Computed values

We ran r2SCAN on V<sub>7</sub>S<sub>8</sub> in No. 2 and found that its distance between the nearest vanadium and sulfur atoms is 2.41 Å.
We ran r²SCAN+rVV10 on UIn<sub>2</sub>RbBr<sub>8</sub> in No. 10 and found that its distance between the nearest uranium and bromine atoms is 2.79 Å, its distance between the nearest indium and bromine atoms is 2.86 Å and its distance between the nearest rubidium and bromine atoms is 3.30 Å.
We ran r²SCAN+rVV10 on PuYBr<sub>6</sub> in No. 5 and found that its distance between the nearest yttrium and bromine atoms is 2.79 Å and its distance between the nearest plutonium and bromine atoms is 2.87 Å.
When ScBa<sub>8</sub> in No. 139 is calculated with r2SCAN, the distance between the nearest barium and scandium atoms is 4.03 Å and the distance between nearest barium atoms is 4.24 Å.
When C<sub>16</sub>H<sub>4</sub>N<sub>2</sub>S<sub>2</sub>F<sub>6</sub> in No. 2 is calculated with r²SCAN+rVV10, the distance between the nearest carbon and hydrogen atoms is 1.08 Å, the distance between the nearest carbon and nitrogen atoms is 1.32 Å, the distance between the nearest carbon and fluorine atoms is 1.34 Å, the distance between nearest carbon atoms is 1.37 Å and the distance between the nearest carbon and sulfur atoms is 1.72 Å.
When MnRuAs2 in Pmn21 is calculated with r2SCAN, the distance between the nearest manganese and arsenic atoms is 2.43 Å and the distance between the nearest ruthenium and arsenic atoms is 2.47 Å.
We ran r²SCAN+U on Cu3MnO6 in P21/c and found that its distance between the nearest copper and oxygen atoms is 1.82 Å and its distance between the nearest manganese and oxygen atoms is 1.87 Å.
When Sc2Co2In in Immm is calculated with r2SCAN, the distance between nearest cobalt atoms is 2.21 Å, the distance between the nearest cobalt and indium atoms is 2.65 Å and the distance between the nearest scandium and cobalt atoms is 2.70 Å.